Simulation summary

Q: What does r2SCAN give for tetragonal LaIr2Sb2 (No. 129) (remark: metallic, and in good metals electrons carry most of the heat)?
A: The speed of longitudinal sound waves is 3.95 km/s, the shear-wave speed cs is 1.63 km/s, the Debye velocity is 1.84 km/s, the Debye characteristic temperature is 196 K and the lower limit of lattice thermal conductivity is 0.51 W/m-K.

Q: What does r2SCAN give for tetragonal Sr2Ag7Ga (No. 115) (remark: metallic, and in good metals electrons carry most of the heat)?
A: The speed of longitudinal sound waves is 3.09 km/s, the Debye velocity is 1.24 km/s and the lower limit of lattice thermal conductivity is 0.36 W/m-K.